Formula, Symmetry, Functional, Result
LiGeNbO5, Pnma, SevenNet-l3i5 (machine-learned potential), volume of the unit cell (32 atoms) 410.8 Å³
Si2CGe, P3m1, DFT-LDA, unit cell volume 118.8 Å³; number of formula units Z 2